* 4H-silicon carbide, (v_{C}–Mg_{Si}) defect complex: hybrid DFT (HSE06) (remark: shallow levels aren't counted) highest charge state in which the defect is stable 1 e, lowest stable q -2 e